First-principles data

With r2SCAN, we obtain for Sr4Au3Ge [Pmm2] an average net Bader charge per Sr atom of 1.35 e, an average net Bader charge per Au atom of -1.34 e and an average net Bader charge per Ge atom of -1.38 e.
With r2SCAN+U, we obtain for Ca2NbMoO6 [C2/m] a ratio of bulk modulus to shear modulus of 2.24, a longitudinal sound velocity of 7.55 km/s, a transverse sound velocity of 4.00 km/s, an average sound velocity of 4.47 km/s, a Debye temperature θD of 575 K and a lower limit of lattice thermal conductivity of 1.6 W/mK.
With r2SCAN+rVV10, we obtain for Y6CN2 [C2/m] an area-normalized exfoliation energy of 129.8 meV Å⁻², an energy of exfoliation of 471 meV/atom, a N(EF) of the monolayer of 0.63 per eV per atom, a work function of the layer of 3.82 eV and a M_tot (monolayer) of 2.32 μB per formula unit.
With HSE06, we obtain for RbGdO2 [R-3m] a theoretical Eg^dir of 5.01 eV.
Calculations on Ca2MgPd3Ga4 [P-4m2] with r2SCAN yield a reflectivity for light of wavelength 450 nm of 60 %, a reflectivity for light of wavelength 550 nm of 75 %, a reflectivity for light of wavelength 633 nm of 80 % and a reflectivity for light of wavelength 650 nm of 80 %.
With DD-RSH-CAM with spin-orbit coupling, we obtain for CuGeB6 [Cmce] a theoretical VBM–CBM gap of 1.8 eV.
Calculations on copper silver selenide [Cm] with r2SCAN+rVV10 yield a hole effective mass along the b axis of 0.24 m0, a hole band mass in a direction inclined at 10° to [001] of 1.2 m0 and a hole mass 10° off the bc-plane normal of 13 m0.
With HSE12s, we obtain for YCuO3 [R-3c] (-0.8% biaxial strain in the (0001) plane) an electronic DOS in a window of about ±0.2 eV centered on the Fermi energy of 0.153 states/eV per atom, an E_strain of 1.535 meV/atom and a mean in-plane stress σ∥ (positive = tensile) of -3.033 GPa.
With r2SCAN, we obtain for Y2Ir4InSi3 [P-4m2] an Y 4d contribution to N(EF) in states per eV per Y atom of 0.71, an Ir 5d contribution to N(EF) in states per eV per Ir atom of 0.48, an In 5s contribution to N(EF) in states per eV per In atom of 0.040, an In 5p contribution to N(EF) in states per eV per In atom of 0.48 and a Si 3p contribution to N(EF) in states per eV per Si atom of 0.41.
With r2SCAN, we obtain for YRh5/zinc selenide (001) an interface energy per unit area of -0.59 J/m2.
Calculations on Ba2BiIrO6 [P-1] with r2SCAN yield an E above hull of 20 meV/atom, an atomisation energy per atom of 4.96 eV per atom, a ρ_calc of 8.39 g/cc and a formation energy with SOC of -1.872 eV per atom.
With HSE06+SOC, we obtain for WCoB [Pnma] an a-axis Seebeck coefficient αa (undoped, T = 300 K) of -24 μV K⁻¹, an a-axis Seebeck coefficient αa (undoped, T = 600 K) of -38 μV K⁻¹, an a-axis Seebeck coefficient αa (undoped, T = 900 K) of -38 μV K⁻¹, a Seebeck coefficient along b at zero doping and T = 300 K of -3 μV K⁻¹, a Seebeck coefficient along b at zero doping and T = 600 K of -5 μV K⁻¹ and a Seebeck coefficient along b at zero doping and T = 900 K of -4 μV K⁻¹.
Calculations on Mg2FeB6 [Pbam] with r2SCAN yield a net magnetization of 0.0 μB per atom.
With r2SCAN, we obtain for Ti6PtGa [Pm-3] a ρ_calc of 7.16 g/cc.
Calculations on barium germanate [R-3] (+1% (11-20) biaxial strain, out-of-plane dimension fixed) with r2SCAN yield a softest optical mode frequency at q = 0 (negative if unstable) of 86.57 cm-1, a ⟨ε∞⟩ of 3.845 and a directionally averaged long-wavelength refractive index of 1.961. Experiment gives unstrained BaGeO3 (hexagonal) a refractive index of 1.678 (at 589 nm, least principal value).
With r2SCAN, we obtain for Ti12PtAl3 [P4/mmm] an E_f of -0.3 eV per atom.
With PET-OMat-S (machine-learned potential), we obtain for SrCo2O3 [Cmmm] (shear strain of +3.38% between the [001] and [010] directions) an E_strain of 1.846 meV/atom and a shear stress τ of 0.988 GPa.
With r2SCAN+rVV10 shifted to the HSE06 gap, we obtain for Sr3AlAs3 [Pnma] a theoretical onset energy in excess of the band gap Eg of 0.29 eV, an energy at which direct absorption first reaches 10 per micrometre of 2.61 eV, a direct optical absorption coefficient α at λ = 589 nm of 5.2 per μm and an ideal solar cell efficiency η (thickness L = 0.5 μm, direct absorption) of 23.2 %.
With HSE06, we obtain for Y3PdZn2 [P4/mmm] a softest optical mode frequency at q = 0 (negative if unstable) of 71.29 cm-1.
With r2SCAN, we obtain for Chevrel-phase EuMo6Se8 a magnitude of the Mo quadrupole coupling constant of 1.75 MHz and a highest ν_NQR(Mo) of 0.503 MHz.
With r2SCAN+rVV10, we obtain for Rb3AcBr6 [P2_1/c] an E above hull of 60 meV/atom, an atomisation energy per atom of 3.64 eV per atom, a ρ_calc of 3.92 g/cc and a formation energy with SOC of -2.114 eV per atom.
Calculations on C7H9BrCuN [C2/c] with r2SCAN+SOC yield a VB spin splitting of 0.00 meV, a valence-band spin-splitting coefficient α of 0.00 eV Å, a spin-orbit-induced spin splitting in the conduction band of 0.00 meV and a spin-splitting parameter α of the conduction band of 0.00 eV Å.
With r2SCAN, we obtain for calcium tartrate [C222_1] (T = 300 K) a 3rd-order/2nd-order force ratio in percent for thermal displacements with classical statistics of 13.
With r2SCAN, we obtain for K2Li14Zr3O14 [Immm] a principal EFG component Vzz at the K site of -2.01 ×10²¹ V/m², an asymmetry parameter of the electric field gradient at K of 0.18, a magnitude of the K quadrupole coupling constant of 2.93 MHz and a highest ν_NQR(K) of 1.47 MHz.